Simulation summary

C₂H₂F₃NO (space group P2₁2₁2₁) was studied in r²SCAN+rVV10, where its cell volume (36 atoms) equals 364.3 Å³.
Ti5Ru4Ga (space group P4/mmm) was studied in GGA-PBEsol, where its cell volume (Z = 1) equals 143.3 Å³.
Within r²SCAN, Sr₂Ti₂As₂OF₂ (space group I4/mmm) is found to have a cell volume of 319.7 Å³ and a number of formula units Z of 2.
Within r²SCAN, BaIrTe₃ (space group P6₃/mmc) is found to have a cell volume of 323.4 Å³, a number of atoms in the cell of 10 and a volume per atom of 32.34 Å³.
SiSn (space group R3̄m) was studied in GGA-PBE, where its cell volume (hexagonal axes) equals 332.9 Å³ and its number of formula units Z equals 6.
TiCoP (space group P6̄2m) was studied in r²SCAN, where its cell volume equals 108.9 Å³ and its number of atoms in the cell equals 9.
LaTe (space group P6̄m2) was studied in r²SCAN, where its cell volume (2 atoms) equals 69.88 Å³.
Within r²SCAN+rVV10, Ba₄CoNi₃Ga₈ (space group Cm) is found to have a cell volume of 687.7 Å³ and a number of atoms in the cell of 32.
Zn₈Ge₈Sb₁₅P (space group C2) was studied in HSEsol, where its cell volume equals 1736 Å³ and its number of atoms in the cell equals 64.
Within rev-vdW-DF2, ZrMo₆O₂₀ (space group P1̄) is found to have a cell volume (Z = 2) of 797.6 Å³.
In₄PAs₂Sb (space group R3m) was studied in GFN1-xTB (tight binding), where its cell volume (hexagonal axes, 24 atoms) equals 699.9 Å³.
WRu₂Co (space group Pmm2) was studied in r²SCAN+rVV10, where its cell volume equals 104.8 Å³ and its number of atoms in the cell equals 8.
HgZn₃SSe₃ (space group P3m1) was studied in GGA-PBEsol, where its cell volume equals 184.1 Å³ and its number of atoms in the cell equals 8.
MoSe3 (space group P4/ncc) was studied in GFN1-xTB (tight binding), where its cell volume equals 428.0 Å³, its number of formula units Z equals 4 and its volume per atom equals 26.75 Å³.
Within r²SCAN, MgZn2-type DyOs₂ is found to have a cell volume (12 atoms) of 213.2 Å³ and a volume per atom of 17.77 Å³.
BaPbF₆ (space group R3̄) was studied in GGA-PBEsol, where its cell volume (hexagonal axes) equals 360.2 Å³ and its number of formula units Z equals 3.